First-principles data

Q: What does MACE-MPA-0 (machine-learned potential) give for Sn2Ti2Te3SSe4 (P1, #1)?
A: The bulk modulus is 8 GPa.

Task: estimate the r2SCAN result for MoSCl (F-43m, #216).
Answer: bulk modulus 65 GPa

Task: estimate the r2SCAN result for AuSc2Si2 (P4/mbm, #127).
Answer: bulk modulus 118 GPa

Q: What does PET-OMat-S (machine-learned potential) give for CuAl2-type NiTa2?
A: The bulk modulus is 204 GPa.

Task: estimate the r2SCAN+rVV10 result for PbFCl-type strontium fluoride iodide.
Answer: bulk modulus 25 GPa

Q: What does r2SCAN give for ZnRh2Ni (I-4m2, #119)?
A: The bulk modulus is 221 GPa.

Task: estimate the MACE-MPA-0 (machine-learned potential) result for Sr4TiGeO8 (Cmmm).
Answer: bulk modulus 124 GPa

Task: estimate the PET-OMat-S+D3(BJ) (machine-learned potential) result for HgMg3Se2Te2 (R3m, #160).
Answer: bulk modulus 42 GPa

Task: estimate the MACE-MPA-0 (machine-learned potential) result for Sc3ZrNi2 (P4/mmm).
Answer: bulk modulus 81 GPa

Task: estimate the r2SCAN+rVV10 result for rock salt zirconium(IV) carbide (Fm-3m, #225).
Answer: bulk modulus 234 GPa
When ZrC (Fm-3m) is measured, the bulk modulus is 206 GPa (298 K).

Q: What does r2SCAN+rVV10 give for stannite CdCu2SiTe4?
A: The bulk modulus is 57 GPa.

Task: estimate the PET-OMAD-S (machine-learned potential) result for Sc2SSe2 (Immm).
Answer: bulk modulus 52 GPa

Q: What does r2SCAN give for Ga2CoNb6 (P-62m, #189)?
A: The bulk modulus is 186 GPa.

Task: estimate the r2SCAN result for Pt6BaB4 (P-3m1, #164).
Answer: bulk modulus 178 GPa

Q: What does PET-MAD-S 1.6 (machine-learned potential) give for Cs4CdHgBr2 (Amm2)?
A: The bulk modulus is 8 GPa.

Task: estimate the r2SCAN result for HfZrV4 (F222).
Answer: bulk modulus 114 GPa

Q: What does r2SCAN+rVV10 give for Cd3Cu7Ni5Sc3 (Amm2, #38)?
A: The bulk modulus is 128 GPa.

Task: estimate the r2SCAN result for ZnRh2Mg (P4/mmm, #123).
Answer: bulk modulus 159 GPa

Q: What does r2SCAN give for YMn6Sn4Ge2 (P6/mmm)?
A: The bulk modulus is 66 GPa.

Q: What does r2SCAN give for GaRbH2AsO4F3 (C2/c, #15)?
A: The bulk modulus is 30 GPa.

Task: estimate the r2SCAN+U result for ReMo2Ba4O12 (R-3m, #166).
Answer: bulk modulus 121 GPa

Q: What does r2SCAN give for GaLa3 (Pm-3m, #221)?
A: The bulk modulus is 41 GPa.

Task: estimate the PET-OMAD-S+D3(BJ) (machine-learned potential) result for HgCuAgSiS4 (I-4, #82).
Answer: bulk modulus 81 GPa

Task: estimate the r2SCAN+U result for VBaOF4 (Pca2_1, #29).
Answer: bulk modulus 59 GPa